Simulation summary

Formula	Space group	Functional	Cell volume [Å³]	Number of atoms in the cell	Volume per atom [Å³]
Ag7ZnGa7ReTe4S12	P1	r²SCAN	743.0	32	23.22